When zinc-blende CdTe [F-43m] (+1% biaxial strain in the (111) plane) is calculated with DFT-r2SCAN, the energy relative to the unstrained cell is 1.354 meV/atom and the mean in-plane stress, positive in tension is 0.710 GPa.

We ran optB88-vdW on AlGa$_{2}$InSb$_{4}$ [P$\bar{4}$2m] (biaxially strained by +2% in the (001) plane, cell otherwise fixed) and found that its energy relative to the unstrained cell is 7.222 meV/atom and its mean in-plane stress, positive in tension is 1.738 GPa.

We ran PET-OMat-S (machine-learned potential) on Mo2WRu3Ni6 [C2/m] (-1.2% biaxial strain in the (001) plane) and found that its energy relative to the unstrained cell is 5.632 meV/atom and its mean in-plane stress, positive in tension is -6.064 GPa.

We ran MEAM (force field) on AlN [Fm-3m] (-0.5% biaxial strain in the (001) plane) and found that its energy relative to the unstrained cell is 0.723 meV/atom and its mean in-plane stress, positive in tension is -2.743 GPa.

We ran MACE-MPA-0 (machine-learned potential) on BWO [Aea2] ((100) biaxial strain, ε = +2%) and found that its energy relative to the unstrained cell is 4.038 meV/atom and its mean in-plane stress, positive in tension is 2.097 GPa.

We ran DFT-PBEsol on InAg$_{3}$P$_{2}$O$_{8}$ [C2/m] (biaxially strained by +3% in the (001) plane, cell otherwise fixed) and found that its energy relative to the unstrained cell is 13.23 meV/atom and its mean in-plane stress, positive in tension is 5.735 GPa.

We ran DFT-PBEsol on Mg2Cd3SSe4 [R3m] (-1.5% biaxial strain in the (0001) plane) and found that its energy relative to the unstrained cell is 3.291 meV/atom and its mean in-plane stress, positive in tension is -1.328 GPa.

When 2H-SiC [P63mc] (+1.2% shear strain between [11-20] and [1-100]) is calculated with optB88-vdW, the energy relative to the unstrained cell is 0.956 meV/atom and the shear stress is 2.379 GPa.

We ran SOGGA on BiAlS [Cmc2$_{1}$] ((001) biaxial strain, ε = -3%) (remark: doubtful) and found that its energy relative to the unstrained cell is 15.18 meV/atom.

We ran DFT-PBEsol on B$_{5}$N$_{3}$PAs [Imm2] ((100) biaxial strain, ε = +1.5%) and found that its energy relative to the unstrained cell is 6.783 meV/atom and its mean in-plane stress, positive in tension is 8.808 GPa.

When rutile-type zirconium oxide [P4$_{2}$/mnm] ((001) biaxial strain, ε = +1%) is calculated with PET-MAD-S 1.6 (machine-learned potential), the energy relative to the unstrained cell is 2.634 meV/atom and the mean in-plane stress, positive in tension is 3.232 GPa.

We ran DFT-r2SCAN on rutile SnO2 [P42/mnm] (-3.6% biaxial strain in the (100) plane) and found that its energy relative to the unstrained cell is 28.57 meV/atom and its mean in-plane stress, positive in tension is -10.53 GPa.